Crystal  Symmetry  Case  Functional  Result  observed
K4BaV2S8  Ibam  -  r2SCAN+rVV10  static relative permittivity 8.9  -
TiP-type ZrAs  P63/mmc  -  r2SCAN meta-GGA  unscreened plasma frequency ω_p from the r²SCAN functional 2.95 eV; 300 K resistivity of 8-nm-wide square nanowires calculated with the r²SCAN functional 55.4 μΩ cm; r2SCAN electron-phonon resistivity at 77 K in the Ziman approximation 5.30 μΩ cm; r2SCAN relative temperature coefficient of the electron-phonon resistivity, d(ln ρ)/dT, at 300 K 0.37 % per K; r2SCAN Drude scattering time τ at 300 K 15.2 fs; r2SCAN electrical resistivity anisotropy ratio (max/min) 1.61  -
laitakarite (Bi4Se3)  R-3m  -  HSE03  theoretical E_LUMO − E_HOMO 0.155 eV  -
InTe  P6_3/mmc  nanosheet, 3 monolayers  PET-OMat-S+D3(BJ) (machine-learned potential)  energy of cleavage 0.31 J m⁻²  -
Th2MgC2Cl2  R-3m  -  HSE06 hybrid DFT  theoretical lowest direct bandgap 1.85 eV  -
Zn2In(BO3)Cl2  R3  -  r2SCAN meta-GGA  theoretical density 3.16 g cm⁻³; energy relative to competing phases 17 meV/atom; atomization energy per atom 4.24 eV atom⁻¹  -
zinc-blende ZnSe  F-43m  at 2 GPa  PBEsol on HSE06 bands + spin-orbit coupling  electron mobility averaged over all directions at 300 K 842.2 cm²/(V s); Tr(μ_h)/3 at T = 300 K 88.33 cm²/(V s)  ZnSe (F-43m): hole mobility 28 cm²/(V s) (300 K, undoped); ZnSe (F-43m) at ambient pressure: electron mobility 540 cm²/(V s) (300 K, drift mobility, purest material)
ordered MgS0.5Se0.5  P-4m2  uniaxial strain ∥ [001]: -0.8%  DFT (PBEsol)  static relative permittivity 7.0  -
delta-Ni2Al3  -  -  DFT (PBEsol)  volume 13.5 Å3/atom  -
RuCu  P-6m2  -  r2SCAN meta-GGA  volume 12.8 Å3/atom  -
ordered Mg0.5Zn0.5O  R-3m  neutral V_Zn, 28 atoms per supercell, pure elements as reference  DFT (PBEsol)  formation energy E_f 4.91 eV  -
HfNF  P4/nmm  -  HSE06 hybrid DFT  theoretical electronic band gap 3.72 eV  -